PrSCl [P4/nmm, tetragonal] / r²SCAN (remark: another spin order may be lower) / net magnetic moment per formula unit: 2.00 μB